When Ba(ClO₄)₂·3H₂O (P6₃/m) is calculated with r2SCAN, the incompressibility is 28 GPa.